With the learned potential PET-MAD, at its own relaxed structure and not DFT's, we obtain for orthorhombic Al2TeS4 (Pnnm, no. 58) a volume after relaxation with a machine learning potential of 23.71 Å³/atom, a MLIP formation energy (MLIP-relaxed structures) of -0.835 eV atom⁻¹ and a ML-potential decomposition energy (negative if stable, all structures relaxed with the same potential) of 54 meV/atom.

Calculations on Ba7Ni2C12 (P-3) with the learned potential PET-OMATPES, at its own relaxed structure and not DFT's yield a volume after relaxation with a machine learning potential of 20.99 Å³/atom, a MLIP formation energy (MLIP-relaxed structures) of -0.249 eV atom⁻¹ and a ML-potential decomposition energy (negative if stable, all structures relaxed with the same potential) of -43 meV/atom.

With the learned potential PET-MAD, at its own relaxed structure and not DFT's, we obtain for monoclinic ScIn2N3 (P21, no. 4) a volume after relaxation with a machine learning potential of 14.31 Å³/atom, a MLIP formation energy (MLIP-relaxed structures) of -0.635 eV atom⁻¹ and a ML-potential decomposition energy (negative if stable, all structures relaxed with the same potential) of 165 meV/atom.